Computed values

| formula | space group | case | method | remark | result | measured |
|---|---|---|---|---|---|---|
| trigonal Pb3Pt3Y3Li | P3m1, trigonal | without spin polarization | r²SCAN | - | formation enthalpy -0.9 eV atom⁻¹ | - |
| hexagonal MoVN2 | P-6m2, hexagonal | +2% equibiaxial strain in (0001) | PBEsol | - | softest optical mode frequency at q = 0 (negative if unstable) 146.0 1/cm | - |
| orthorhombic Tc2MnBaO6 | Pmc21, orthorhombic | - | r2SCAN+U | - | theoretical direct gap E_g^dir 1.34 eV | - |
| Ba(OH)2·3H2O | Pm | - | r2SCAN+rVV10 | - | crystallographic density D_x 3.23 g/cm³; ΔE vs. competing phases 37 meV atom⁻¹; atomisation energy per atom 3.89 eV atom⁻¹ | - |
| monoclinic ScPO4·2H2O | P21/c, monoclinic | - | r²SCAN | - | formation enthalpy -2.1 eV atom⁻¹ | formation enthalpy = -2421 kJ/mol for ScPO4(H2O)2 (298 K) |
| trigonal Zr2HgLiTe4 | P-3m1, trigonal | - | r²SCAN | - | crystallographic density D_x 6.31 g/cm³; atomisation energy per atom 3.76 eV atom⁻¹; density of states at the Fermi energy 0.35 per eV per atom | - |
| cubic perovskite rubidium zinc fluoride | Pm-3m, cubic | - | PET-OMAD-S (machine-learned potential) | - | isotropic shear modulus μ (Hill approximation) 37.94 GPa; Hill-averaged Young's modulus 97.91 GPa; elastic stiffness c11 127.4 GPa; elastic stiffness c12 53.04 GPa; elastic stiffness c44 38.45 GPa; Voigt-Reuss-Hill Poisson ratio ν_VRH 0.290 | - |
| wurtzite beryllium oxide | P63mc, hexagonal | - | PBEsol | without LO-TO splitting | highest-frequency Γ mode without LO–TO splitting 871 1/cm | highest zone-centre phonon = 1097 cm⁻¹ (bromellite, Raman) |
| Gd2BiO3Cl3 | Pmmn | - | PBE | - | formation enthalpy -2.5 eV atom⁻¹ | - |
| cubic CAs2O5 | P213, cubic | - | r2SCAN+rVV10 | - | formation enthalpy -1.3 eV atom⁻¹ | - |
| tetragonal Sn2Li | P4/mmm, tetragonal | - | PBEsol | - | magnetic moment 0.0 μ_B/atom | - |
| tetragonal BiLaO2Te | P4/nmm, tetragonal | - | r²SCAN | - | optical permittivity ε_opt 9.35 | - |
| orthorhombic Sc2AcCeO6 | Pmc21, orthorhombic | - | r2SCAN+U | the magnetic order is undecided | magnetic moment 0.1 μ_B/atom | - |
| Mo3NbN4 | P4/mmm | - | PBEsol | - | formation enthalpy -0.5 eV atom⁻¹ | - |
| orthorhombic strontium monosilicide (SrSi) | Cmcm, orthorhombic | - | PBEsol | - | density of states N(E) averaged over approximately E_F ± 0.2 eV 0.398 states/eV per atom; isotropic shear modulus μ (Hill approximation) 33.05 GPa; Hill-averaged Young's modulus 80.41 GPa; Voigt-Reuss-Hill Poisson ratio ν_VRH 0.216; longitudinal sound speed in the polycrystalline material 5.047 km/s; polycrystalline shear wave velocity 3.036 km/s | - |
| HoAgZn2 | Fm-3m | - | PBEsol | 4f moments left out | magnetic moment 0.0 μ_B/atom | - |